r2SCAN gives hexagonal Mo2Fe3Co (P6_3/mmc) a Re(ε) at 633 nm of 4.0 and an ε″(633 nm) of 36.
r2SCAN predicts that orthorhombic CuZnAl (Imm2) has a Re(ε) at 633 nm of -20 and an ε″(633 nm) of 24.